DFT results

DFT (r2SCAN) gives RhIn2 in Fm-3m a volume of the conventional unit cell of 252.6 Å³ and a number of atoms in the cell of 12.
SevenNet-0 (machine-learned potential) predicts that Lu2GeSiO7 in Pm has a unit cell volume (Z = 2) of 284.4 Å³.
r2SCAN+rVV10 predicts that Ti3C2Cl2 in P-3m1 has a conventional cell volume (7 atoms) of 100.0 Å³ and a volume per atom of 14.29 Å³.
DFT (r2SCAN) predicts that NbGa3C6 in Pm-3m has a unit cell volume (10 atoms) of 177.9 Å³.
DFT-PBEsol gives CsSc9Se12 in P31m a cell volume V (22 atoms) of 567.6 Å³.
DFT (r2SCAN) gives Mn2ZnAs4 in Fd-3m a volume of the unit cell (56 atoms) of 1100 Å³ and a volume per atom of 19.65 Å³.
PET-OMAD-S (machine-learned potential) predicts that GaAlNAs in Pmm2 has a volume of the unit cell (Z = 1) of 64.22 Å³.
hybrid DFT (HSE06) gives CuNbO3 in C2/m a unit cell volume of 561.7 Å³ and a number of atoms in the cell of 40.
BLYP predicts that Mg4Au3Pb in R-3m has a cell volume (hexagonal axes, 24 atoms) of 506.7 Å³.
vdW-DF3-opt2 gives MgS in F-43m a unit-cell volume of 181.7 Å³ and a number of atoms in the cell of 8.
MACE-MPA-0 (machine-learned potential) gives Na3Mg2BiO6 in C2/m a cell volume of 291.1 Å³ and a number of atoms in the cell of 24.
DFT (LDA) predicts that B2 LuHg has a unit-cell volume (Z = 1) of 44.76 Å³.
EAM (force field) predicts that L10 NiFe in P4/mmm has a unit cell volume of 20.64 Å³ and a number of atoms in the cell of 2.
r2SCAN+U gives V4SiO6 in Pnma a cell volume of 431.6 Å³ and a number of atoms in the cell of 44.
hybrid DFT (HSE06) gives Li3PdGa2Al3 in P-62m a volume of the conventional unit cell of 139.2 Å³, a number of atoms in the cell of 9 and a volume per atom of 15.47 Å³.
DFT-PBEsol predicts that MnHgCl2 in C2/m has a conventional cell volume (8 atoms) of 204.2 Å³ and a volume per atom of 25.53 Å³.
MS2 gives HfMg in P-6m2 a volume of the conventional unit cell of 42.34 Å³ and a number of formula units Z of 1.
WC gives FeCu in P4/mmm a unit cell volume (Z = 3) of 68.29 Å³ and a volume per atom of 11.38 Å³.
HSEsol gives Ba16Ti7SnSe32 in Cm a unit cell volume of 3425 Å³, a number of formula units Z of 2 and a volume per atom of 30.58 Å³.
PET-OMat-S (machine-learned potential) gives SiGa in I-4m2 a unit-cell volume (Z = 2) of 69.00 Å³.
DFT-PBEsol predicts that ZrTaPt8 in Cmmm has a unit cell volume (Z = 2) of 313.2 Å³.
SevenNet-l3i5 (machine-learned potential) predicts that Mg2SnGeO6 in R3 has a cell volume (hexagonal axes) of 327.1 Å³ and a number of formula units Z of 3.
DFT (r2SCAN) predicts that FeCo6Ge in P-6m2 has a volume of the conventional unit cell of 89.20 Å³ and a number of atoms in the cell of 8.
HSE12s predicts that Sc6TaNbO2 in Fm-3m has a cell volume of 697.3 Å³ and a number of formula units Z of 4.
DFT-PBEsol predicts that TaWC2 in P-6m2 has a unit cell volume of 86.12 Å³, a number of atoms in the cell of 8 and a volume per atom of 10.77 Å³.
LDA+U gives Cd2Al2Se3Te2 in P-3m1 a cell volume of 233.3 Å³ and a number of atoms in the cell of 9.
DFT-PBEsol gives Co3AgPd2Sb6 in R-3 a cell volume (hexagonal axes) of 664.7 Å³ and a number of atoms in the cell of 36.
DFT-PBEsol predicts that RuFe2ZnC in P4/mmm has a volume of the conventional unit cell (Z = 1) of 56.22 Å³.
AM05 predicts that AgIn2 in Fm-3m has a cell volume V (Z = 4) of 286.1 Å³.
optB88-vdW gives zinc blende gallium(III) antimonide a unit cell volume (Z = 4) of 244.3 Å³ and a volume per atom of 30.54 Å³.
PW91 gives PbZnS2 in Cm a volume of the conventional unit cell (Z = 2) of 208.4 Å³.
hybrid DFT (HSE06) predicts that KYIn2Cl6 in R3 has a volume of the conventional unit cell (hexagonal axes, 30 atoms) of 1028 Å³ and a volume per atom of 34.28 Å³.